Crystal & Space group & System & Theory & Remark & Result \\
\hline
monoclinic CaGaGeN3 & Cc & (001)-oriented surface & r2SCAN & may be polar & surface energy 1.89 J/m² \\
Cu(Pd) alloy at 550 K & - & - & r2SCAN & - & free energy of segregation to grain boundaries -0.191 eV; segregation energy at the deepest site -0.374 eV; volume added per dissolved atom 4.031 Å³ \\
monoclinic RbTl2TaBr8 & P2/m & - & r²SCAN+SOC & - & valence spin splitting 0.00 meV; valence spin splitting coefficient α 0.00 eV Å; conduction spin splitting 0.00 meV; conduction spin splitting coefficient α 0.00 eV Å \\
trigonal Sr3SSe2 & P-3m1 & at 0.5 GPa & M05 & - & computed smallest direct gap 4.892 eV \\